DFT results

r²SCAN run on (001) tetragonal HoRh2Ge2 surface [I4/mmm], outermost layer a half layer of Ho, subsurface Ge finished: surface energy = 1.3 J/m²
r²SCAN run on orthorhombic TiMoMnRu3Ga2 [Cmme] finished: largest atomic moment = 3.17 μB, magnetisation = 0.00 T, size of the spin polarisation at Fermi level = 0.00 %, lead of parallel spins over the best other order = -73 meV per magnetic atom
SevenNet-l3i5 (machine-learned potential) run on tetragonal NaLiSeO4 [I-4] finished: elastic constant C44 = 13.29 GPa, Poisson's ratio (Hill average) = 0.339, longitudinal speed of sound in a polycrystal = 4.195 km/s, transverse speed of sound in a polycrystal = 2.069 km/s, elastic Debye temperature = 276.1 K
r²SCAN run on rhombohedral La3Rh7Zn2 [R-3m] finished: computed band gap = 0.0 eV
PBEsol run on Ba4Na4Se3SF4 [I4mm] finished: energy of mixing from BaNaSeF and BaNaSF in the P4/nmm structure = 2.137 meV/atom
r2SCAN+rVV10 run on orthorhombic K2CuNbSe4 [Fddd], at T = 300 K finished: lattice thermal conductivity (a) = 1.1 W/(m K), lattice thermal conductivity (b) = 0.53 W/(m K), lattice thermal conductivity (c) = 0.37 W/(m K)
r2SCAN+rVV10 with HSE06 band edges run on Ag2SnTe2S [Cmc21], N on Te's site finished: transition level above valence band (0/-1) = 0.28 eV, transition level below conduction band (0/-1) = 0.31 eV
HSE06+SOC run on GaSb/InP0.75Sb0.25 on GaSb(001) finished: electron barrier from the first layer into the second = -0.474 eV, hole barrier from the first layer into the second = 0.506 eV, computed first layer's gap = 0.589 eV, computed second layer's gap = 0.622 eV
r2SCAN+rVV10 run on amorphous Ga0.78Zn0.22O1.39 (remark: a learned potential made the glass) finished: density = 5.202 g/cm³, Young's modulus = 105.869 GPa, mean coordination of the cations = 4.447, mean bond length = 1.905 Å, formation energy = -1.919 eV/atom
r2SCAN+SOC run on triclinic ordered GeSe0.75S0.25 [P-1], holes (remark: The undoped crystal's own electrons and holes change the coefficient by 10 μV/K or more up to 10¹⁸ per cm³ at 900 K, and the second set's often at heavier doping and lower temperature too. Those values hang on the gap, and on giving electrons and holes the same relaxation time. r2SCAN usually makes a gap too narrow. HSE06 gives these bands a gap of 1.43 eV) finished: highest power factor over relaxation time (300 K) = 11 ×10¹⁰ W/(m K² s), highest power factor over relaxation time (600 K) = 30 ×10¹⁰ W/(m K² s), highest power factor over relaxation time (900 K) = 48 ×10¹⁰ W/(m K² s)
HSE06 run on rhombohedral CoFeN2 [R3m] finished: computed band gap = 0.6 eV
r2SCAN+rVV10 run on CuTe (001)/MgSe (100) stack finished: shortest distance across = 3.71 Å, interface dipole = -0.127 eV
r²SCAN run on rhombohedral HfNb2Si2C5 [R3m] finished: lattice constant a = 3.289 Å, lattice constant c = 41.67 Å, density = 6.134 g/cm³, mean distance to the nearest neighbour = 1.975 Å
r2SCAN+U run on orthorhombic MgScMoO4 [Imma], at T = 600 K finished: frequency below which heat is carried in 100 nm grains (50%) = 97 cm-1, frequency below which heat is carried in 100 nm grains (90%) = 260 cm-1
r2SCAN+rVV10 run on C38H24Co2N6O10 [P-1] finished: nearest neighbours (N–H) = 1.02 Å, nearest neighbours (H–C) = 1.08 Å, nearest neighbours (C–O) = 1.23 Å, nearest neighbours (N–C) = 1.34 Å, nearest neighbours (C–C) = 1.38 Å, nearest neighbours (Co–O) = 1.98 Å
r²SCAN run on trigonal NbMo3Ga2C2 [P3m1] finished: mean Bader charge (Nb) = 1.24 e, mean Bader charge (Mo) = 0.87 e, mean Bader charge (Ga) = -0.36 e, mean Bader charge (C) = -1.56 e
r²SCAN run on tetragonal La2Rh4AlSi3 [P-4m2] finished: resistivity times mean free path along worst axis = 35.4 ×10⁻¹⁶ Ω m²
r2SCAN+rVV10 run on C18H22N2O6 [C2] finished: mean electron mass = 24.00 electron masses
MS-PBEl run on SnNbS3Se [P3m1] (remark: doubtful: it includes the strain energy of another functional's geometry) finished: energy of formation = -0.6 eV per atom
HSE06 run on trigonal RbLiCeBr6 [P-31c] finished: computed band gap = 2.7 eV
r²SCAN run on MgHf2Co2Ir2Al [P-4m2] finished: states at the Fermi level per eV per atom of its element (Hf 5d) = 0.33, states at the Fermi level per eV per atom of its element (Co 3d) = 0.23, states at the Fermi level per eV per atom of its element (Ir 5d) = 0.17, states at the Fermi level per eV per atom of its element (Al 3p) = 0.20
HSE06 run on alpha-Al2O3 [R-3c], gallium-magnesium pair (Ga_{Al}–Mg_{Al}) (remark: some electrons of Ga_Al–Mg_Al(-3) may be the host's own; shallow levels aren't counted) finished: lowest stable charge = -3 e
r2SCAN+U run on Cu3ZnNi4O12 [Im-3] finished: permittivity at 633 nm (ε1) = 2.1, permittivity at 633 nm (ε2) = 7.6
r²SCAN run on hexagonal Er3Ni13B2 [P6/mmm] (remark: 4f levels left out) finished: computed band gap = 0.0 eV
r2SCAN+rVV10 run on monoclinic PdPt2Bi4 [C2/m] finished: energy of formation = -0.3 eV per atom
PET-MAD-S 1.6 (machine-learned potential) run on tetragonal RbReO4 [I4_1/a], +3% (100) biaxial strain finished: energy relative to the unstrained cell = 2.757 meV/atom, mean in-plane stress, positive in tension = 0.780 GPa
r2SCAN with HSE06 band edges run on tetragonal SrTiO3, strontium interstitial (Sr_{i}), under the most favorable growth conditions for the defect (remark: By its imaginary polar vibration the perfect crystal would distort at 0 K, and these numbers are for the undistorted form) finished: formation energy with Fermi level at valence band top (charge +2) = 0.09 eV, formation energy with Fermi level at valence band top (charge +1) = 3.47 eV, formation energy with Fermi level at valence band top (charge 0) = 6.86 eV
r2SCAN+rVV10 run on BeCdSn2As4 [I-42m] finished: shear modulus = 35.2 GPa, Young's modulus = 89.4 GPa, Poisson ratio = 0.27, density = 5.53 g/cm³, hydrostatic bulk modulus = 64.5 GPa, universal anisotropy index = 0.56
r²SCAN run on rhombohedral ZnSnF6 [R-3], at T = 300 K finished: frequency below which heat is carried in 100 nm grains (50%) = 67 cm-1, frequency below which heat is carried in 100 nm grains (90%) = 163 cm-1
r2SCAN+rVV10 shifted to the HSE06 gap run on rhombohedral SiP2Se6 [R3] finished: refractive index at 589 nm (across c) = 3.78, refractive index at 589 nm (along c) = 2.79
r²SCAN run on orthorhombic ScZrIn2 [Cmmm] finished: quadrupole coupling size (Zr) = 19.4 MHz, highest NQR line (Zr) = 5.51 MHz, field gradient Vzz (In) = -14.7 ×10²¹ V/m², field gradient's asymmetry (In) = 0.08, quadrupole coupling size (In) = 275 MHz, highest NQR line (In) = 45.8 MHz
r2SCAN+SOC run on monoclinic BaSI [C2/m] finished: valence spin splitting = 0.00 meV, valence spin splitting coefficient α = 0.00 eV Å, conduction spin splitting = 0.00 meV, conduction spin splitting coefficient α = 0.00 eV Å